Ti2WAl3 in Cmmm | HSE | cell volume V (Z = 2) 187.0 Å³ | volume per atom 15.58 Å³
BiPdO2Br in Cmcm | r2SCANh | cell volume V (20 atoms) 372.4 Å³
KHfO3 in C2/c | GGA-PBEsol | cell volume V (40 atoms) 653.3 Å³
Sc2PuBr6 in C2/m, monoclinic | r2SCAN+rVV10 | cell volume V (18 atoms) 505.1 Å³ | volume per atom 28.06 Å³
Co2NbS3 in P2_1/m, monoclinic | r2SCAN+rVV10 | cell volume V (12 atoms) 210.7 Å³ | volume per atom 17.56 Å³
AgTe3 in Im-3m, cubic | r²SCAN | cell volume V (Z = 2) 228.4 Å³
Sm2Fe3Ge in P63/mmc | GGA-PBE | cell volume V (Z = 2) 207.5 Å³ | volume per atom 17.29 Å³
V4PdSi5 in P4/mmm | PET-MAD-S 1.6 (machine-learned potential) | cell volume V (10 atoms) 130.1 Å³
PtZn2Al in P6_3/mmc, hexagonal | GGA-PBEsol | cell volume V (Z = 2) 122.5 Å³
ScPdCu3Ni in R3m, rhombohedral | GGA-PBEsol | cell volume V (hexagonal axes, 18 atoms) 233.5 Å³
Sr2Pd5AuGa2 in P4mm | MACE-MPA-0 (machine-learned potential) | cell volume V 207.4 Å³ | number of atoms in the cell 10
RbYbSe2 in P63/mmc | PET-OMat-S (machine-learned potential) | cell volume V (Z = 2) 241.3 Å³ | volume per atom 30.17 Å³
AlIrO4 in Cmmm | r²SCAN | cell volume V 118.2 Å³ | number of atoms in the cell 12
KTaO3 (potassium tantalum oxide) in R-3, rhombohedral | MACE-MPA-0 (machine-learned potential) | cell volume V (hexagonal axes) 475.5 Å³ | number of formula units Z 6
CsCl-type PdLi | GGA-PBEsol | cell volume V (Z = 1) 25.38 Å³ | volume per atom 12.69 Å³
C15 HfMo2 | GGA-PBE | cell volume V 433.7 Å³ | number of formula units Z 8 | volume per atom 18.07 Å³